Simulation summary

Bi2MnTiO6 (space group P2_1) by a switching path (energies and Berry phases in r²SCAN+U) → ideal switching field 6.1 MV/cm